DFT results

| Formula | Space group | Theory | Result |
|---|---|---|---|
| B3N2P | I-4m2 | GFN1-xTB (tight binding) | cell volume V 93.57 Å³; number of formula units Z 2 |
| hcp Rh | P63/mmc | PET-OMat-S (machine-learned potential) | cell volume V (2 atoms) 28.26 Å³ |
| Cs4Bi2O5 | P-1 | r2SCAN+rVV10 | cell volume V 565.0 Å³; number of formula units Z 2; volume per atom 25.68 Å³ |
| TiSi (titanium monosilicide) | Cmcm | OFR2 | cell volume V (Z = 4) 117.0 Å³ |
| BaO6SrTiZr | Pmmm | r2SCAN | cell volume V 134.3 Å³; number of formula units Z 1 |
| ε-Ti2N | P42/mnm | LDA | cell volume V 70.48 Å³; number of formula units Z 2 |
| FH4Li5 | R-3m | PET-MAD-S 1.6 (machine-learned potential) | cell volume V (hexagonal axes) 240.9 Å³; number of formula units Z 3 |
| Al2MoTi3 | P-3m1 | PBEsol | cell volume V (6 atoms) 93.71 Å³ |